## YAgAl3 (I-4m2)
r2SCAN results
unit cell volume (Z = 2): 195.8 Å³

## Mn(OH)Br (P63mc)
r2SCAN+U+rVV10 results
conventional cell volume: 117.2 Å³
number of atoms in the cell: 8

## KSrNb2O6 (Fm-3m)
r2SCAN results
cell volume (Z = 4): 517.6 Å³

## LaNi (Cmcm)
r2SCAN results
unit cell volume (Z = 4): 181.9 Å³

## CuMoO4 (C2/c)
r2SCAN+U results
unit cell volume (24 atoms): 399.4 Å³

## Hg2TeS (I-42d)
r2SCAN+rVV10 results
conventional cell volume: 477.6 Å³
number of formula units Z: 4
volume per atom: 29.85 Å³

## YScTi2Fe6Al2 (Pm)
r2SCAN results
volume of the conventional unit cell: 182.6 Å³
number of formula units Z: 1

## Cs2MgSi (Cmcm)
SOGGA results
unit-cell volume: 632.8 Å³
number of atoms in the cell: 16
volume per atom: 39.55 Å³

## FePt2Ni (P4/mmm)
PET-OMat-S (machine-learned potential) results
unit cell volume (Z = 1): 52.79 Å³
volume per atom: 13.20 Å³

## BaPdIn (C2/m)
PET-OMat-S (machine-learned potential) results
unit cell volume (Z = 4): 366.3 Å³

## tetragonal BaTiO3 (P4mm)
PET-OMAD-S (machine-learned potential) results
cell volume V (5 atoms): 63.68 Å³

## A15 Mo3Ge
r2SCAN results
conventional cell volume (8 atoms): 120.2 Å³

## KTaS3 (Cmc21)
r2SCAN results
volume of the unit cell (20 atoms): 511.2 Å³
volume per atom: 25.56 Å³

## Ba2PbSnO6 (P4/mmm)
PBEsol results
cell volume V: 148.6 Å³
number of formula units Z: 1

## InGa3O6 (Cm)
PBEsol results
cell volume: 232.8 Å³
number of formula units Z: 2

## HfRhSn (Pnma)
HSE06 results
volume of the unit cell (Z = 4): 228.6 Å³

## AuScBrI3 (P1)
vdW-DF2 results
cell volume V: 264.7 Å³
number of formula units Z: 1

## Tl2Te5 (I4/m)
SCAN results
unit cell volume: 498.6 Å³
number of formula units Z: 2

## Ba20OTe19 (P-1)
r2SCAN results
cell volume: 3503 Å³
number of atoms in the cell: 80

## cubic CsSrBr3
r2SCAN results
volume of the unit cell: 212.3 Å³
number of atoms in the cell: 5

## M-Nb2O5 (I4/mmm)
r2SCAN+rVV10 results
unit cell volume (Z = 16): 1581 Å³

## KInHf2O6 (P4/mmm)
SevenNet-0 (machine-learned potential) results
unit cell volume (10 atoms): 138.6 Å³

## Sc6ZnGeN8 (P-42m)
r2SCAN results
volume of the unit cell: 219.4 Å³
number of atoms in the cell: 16
volume per atom: 13.71 Å³

## Zn2As2O7 (C2/c)
r2SCAN results
volume of the conventional unit cell (Z = 4): 543.8 Å³
volume per atom: 12.36 Å³

## ZrNb3Mo2N6 (P3m1)
PBE results
conventional cell volume: 130.3 Å³
number of formula units Z: 1

## Ga2SeS (P-6m2)
PBE+D3(BJ) results
volume of the unit cell (8 atoms): 183.3 Å³

## V6WSi (Pm-3)
HSEsol results
volume of the unit cell (8 atoms): 104.0 Å³
volume per atom: 13.00 Å³

## PuIn3 (P4/mmm)
PET-OMat-S (machine-learned potential) results
remark: not the ground state
unit cell volume: 101.6 Å³
number of atoms in the cell: 4

## Au3AgNi2 (P4/mmm)
MACE-MPA-0 (machine-learned potential) results
unit cell volume (Z = 1): 93.73 Å³
volume per atom: 15.62 Å³

## BaPbHfZrO6 (F-43m)
PBEsol results
unit-cell volume (Z = 4): 571.7 Å³

## MgZn2Se2Te (Cmc21)
PET-OMat-S (machine-learned potential) results
volume of the unit cell: 640.8 Å³
number of formula units Z: 4

## AgCuNiF6 (Pc)
r2SCAN+U results
volume of the unit cell: 223.2 Å³
number of atoms in the cell: 18
volume per atom: 12.40 Å³